At the r2SCAN+D4 level, the (1 0 -1) surface plane of AlBi2S4Br in No. 12 shows a valence band maximum below the vacuum level of 6.5 eV.

At the HSE06+D3 level, a 2D form of MoWSSe3 in No. 10 (2-layer) shows a valence band maximum below the vacuum level of 5.8 eV.

At the r²SCAN level, the (11-20) surface plane of MoO3 (molybdenum trioxide) in No. 161 (terminated by 2 O over O, from the bulk band edges) shows a valence band maximum below the vacuum level of 9.0 eV. In the lab, MoO3 (Pnma) shows a surface ionisation energy of 9.5 eV.

According to HSE, the (0 1 0) surface plane of HfCa2O4 in No. 55 (terminated by O over Ca, from the bulk band edges) has a valence band maximum below the vacuum level of 5.7 eV.

According to HSE, the (1 1 0) surface plane of Cd3MgTe4 in No. 121 (terminated by MgCdTe2 over Cd2Te2, from the bulk band edges) has a valence band maximum below the vacuum level of 5.9 eV.

According to r²SCAN, the (2 0 1) surface plane of In2Pb2S5 in No. 12 has a valence band maximum below the vacuum level of 5.5 eV.